PET-MAD-S 1.6 (machine-learned potential) predicts that LiSbF₆ in Fm3̄m, #225 has a wavenumber of the lowest-lying optical phonon at the Brillouin zone centre (negative if imaginary) of -66.06 cm⁻¹.